{"compound": "ScV3B8", "space_group": "P6/mmm", "method": "TM", "unit-cell volume (12 atoms) [Å³]": 98.44, "volume per atom [Å³]": 8.203}
{"compound": "Be₂Cd₂Se₃Te", "space_group": "#156", "method": "PBEsol", "unit-cell volume [Å³]": 189.5, "number of atoms in the cell": 8}
{"compound": "SrLa₂Te₄", "space_group": "#122", "method": "r2SCAN", "unit-cell volume [Å³]": 943.0, "number of atoms in the cell": 28}
{"compound": "Pb2OF2", "space_group": "P42/mcm", "method": "r2SCAN+rVV10", "unit-cell volume (10 atoms) [Å³]": 199.4, "volume per atom [Å³]": 19.94}
{"compound": "Sn₃Ge₃Si₂", "space_group": "#156", "method": "PBEsol", "unit-cell volume (8 atoms) [Å³]": 209.2}
{"compound": "AuPd₄", "space_group": "#166", "method": "EAM (force field)", "unit-cell volume (hexagonal axes) [Å³]": 227.7, "number of atoms in the cell": 15, "volume per atom [Å³]": 15.18}
{"compound": "Ga₂AlP₃", "space_group": "#119", "method": "r2SCAN", "unit-cell volume [Å³]": 244.3, "number of formula units Z": 2}
{"compound": "tetragonal AgGaS₂", "method": "HSE06+D3", "unit-cell volume [Å³]": 333.6, "number of formula units Z": 4, "volume per atom [Å³]": 20.85}